According to Boltzmann equation in PET-MAD, on a structure that the potential relaxed and DFT didn't, with Ge's mass set to 118.7, Sn2GeTeSe2 [Pnma] (temperature: 300, mass of: Ge, mass: 118.7) has a MLIP-BTE ⟨κ_l⟩ at 300 K with one element assigned a different mass of 1.54 W/mK, a largest principal value of the MLIP-BTE lattice thermal conductivity tensor at 300 K after mass substitution on one element of 3.24 W/mK, a lattice thermal conductivity along the least conductive direction at 300 K (BTE, machine-learned potential, atomic mass of one element changed) of 0.38 W/mK, a lattice thermal conductivity anisotropy ratio κ_max/κ_min at 300 K (BTE, machine-learned potential, one element's mass changed) of 8.42, a directionally averaged lattice thermal conductivity of the isotopically pure crystal at 300 K from the Boltzmann transport equation using a machine-learned interatomic potential, with a modified mass for one element of 1.57 W/mK and a mean frequency-normalised phonon broadening at 300 K from Boltzmann transport using an ML force field with one element's atomic mass artificially changed of 1.71 %.
According to HSE06 hybrid DFT, Ge4SeSTe2 [Pm] (1 + 1 superlattice) has a lowest photon energy hν with α ≥ 10 μm⁻¹ of 1.176 eV, an optical reflectivity at a wavelength of 589 nm of 42.40 %, a refractive index at a wavelength of 589 nm of 4.355, an Im(ñ) at 589 nm of 1.253, a refractive index at a wavelength of 193 nm of 1.104 and an Im(ñ) at 193 nm of 2.440.
At the r2SCAN+rVV10 level, AsBi3Te6 [R3m] shows an energy separation between the two highest valence bands of 0.11 eV.
According to r2SCAN meta-GGA, WC-type osmium monoboride has a crystallographic density D_x of 16.18 g cm⁻³, a signed distance to the hull of all other phases (positive above) of -16 meV/atom, a crystal binding energy relative to isolated atoms of 7.42 eV atom⁻¹ and a DOS at E_F of 0.24 per eV per atom.
According to r2SCAN+rVV10, BN (boron nitride) [P-6m2] has a √⟨u_c²⟩ of B at 298 K of 0.117 Å, a square root of the mean-square displacement (MSD) of B along an axis normal to c at 298 K of 0.052 Å, a √⟨u_c²⟩ of N at 298 K of 0.128 Å and a square root of the mean-square displacement (MSD) of N along an axis normal to c at 298 K of 0.049 Å.
At the r2SCAN meta-GGA level, Bi3Pd12Zn [P4/mmm] shows an elastic shear modulus of 44.6 GPa, a Young's modulus (Y) of 122 GPa, a ν of 0.36, a crystallographic density D_x of 12.4 g cm⁻³, a bulk modulus B of 148 GPa and an A_U of 0.30.
According to r2SCAN and HSE06, CuF2MoO3 [P21/m] has a high-frequency dielectric constant of 3.79, an ionic contribution to the dielectric constant of 22.0, a refractive index n of 1.95, a linear birefringence of 0.311, a sub-bandgap reflectance of 0.103 and an electronic dipole polarizability of 10.2 Å³ per formula unit.
At the r2SCAN+rVV10 shifted to the HSE06 gap level, Se2SiSr2Te2 [P21/m] shows a refractive index in the long-wavelength limit of 2.52, a high-frequency dielectric constant of 6.33, a refractive index at a wavelength of 589 nm of 2.73, a Δn (long-wavelength limit) of 0.159, a birefringence at 589 nm of 0.248 and a photon energy at which the direct absorption coefficient reaches 1 μm⁻¹ of 2.65 eV.